Calculated properties

With PET-OMAD-S (machine-learned potential), we obtain for Al3Ir (P63/mmc) a unit cell volume (Z = 2) of 122.1 Å³.